Task: estimate the PET-MAD-S 1.6+D3(BJ) (machine-learned potential) result for AlGaAsSb in Pmc2_1 (+1% biaxial strain in (100), no Poisson relaxation).
Answer: lowest Γ-point phonon frequency excluding acoustic modes (imaginary reported as negative) 57.29 cm⁻¹